Simulation summary

| crystal | space group | functional | result |
|---|---|---|---|
| Li2Ni5FeO8 | Cmmm | r2SCAN+U, harmonic, at constant volume | vibrational heat capacity C_v at 298 K from r2SCAN+U harmonic phonons 318 J/(mol K) |
| Nb3AuZn | P2_13 | PBEsol, quasi-harmonic to first order, at constant pressure, with the electrons' part, if any | isobaric heat capacity C_p at 300 K (PBEsol) 123.0 J/(mol K) |